Computed values

| Crystal | Space group | Case | Functional | Mean of the two principal surface stresses (tension positive) [N/m] |
|---|---|---|---|---|
| Heusler GdAg$_2$In(111) slab | - | terminated by a half layer of In over Ag | DFT (r2SCAN) | 0.6 |
| Ti$_9$O$_2$N$_4$(11$\bar{2}$3) slab | P$\bar{3}$c1 | terminated by a half layer of O$_2$N$_4$ over 9 Ti | DFT (r2SCAN) | 1.1 |
| W$_2$NiP$_3$(100) slab | C2/m | terminated by a half layer of Ni over P | DFT (r2SCAN) | 1.3 |
| Ir3Si | I4/mcm | (110) surface, ending in half a plane of Ir over Ir | DFT (r2SCAN) | 1.6 |